Task: estimate the RPBE against the same mixture relaxed again result for ZnMnN2 (P3m1) (compare: mixture).
Answer: RPBE energy relative to the mixture of competing phases 57 meV per atom